First-principles data

| Crystal | Symmetry | Theory | Remark | Mixing enthalpy with respect to C2/m Ga$_{2}$Se$_{5}$ and C2/m Ga$_{2}$S$_{5}$ [meV per atom] |
|---|---|---|---|---|
| monoclinic Ga$_{2}$Se$_{2}$S$_{3}$ | C2/m | LDA | doubtful: the cell and its end members may not have kept one structure | -0.078 |